Task: estimate the r2SCAN result for Np2Ni3Si (space group P63/mmc).
Answer: ρ_calc 12.38 g/cm^3, energy relative to competing phases -18 meV atom⁻¹, cohesive energy Ec 5.06 eV atom⁻¹ and total density of states (TDOS) at EF 1.01 per eV per atom

Task: estimate the r2SCAN result for LuPd2Si2 (space group I4/mmm).
Answer: number of 3p electrons per silicon atom in filled states 3.0 and band center ε_3p − EF of occupied Si states -3.90 eV

Task: estimate the r2SCAN+rVV10 result for La8SiAs3Te4 (space group R-3m).
Answer: DOS at the Fermi level (SOC included) 0.42 per eV per atom

Q: What does optPBE-vdW give for Mn2CoIn (space group F-43m) (remark: not the ground state)?
A: The calculated VBM–CBM gap is 0.00 eV.